## monophosphate tungsten bronze W4O14P(0 1 0), terminated by WO5 (out of W3O9), with W2O10P2 beneath and, on the other side, terminated by W2O4 (out of W3O9), with W3O9 and W2O10P2 beneath
r2SCAN results
mean surface energy: 1.82 J/m²
mean tensile surface stress averaged over directions: -1.7 N/m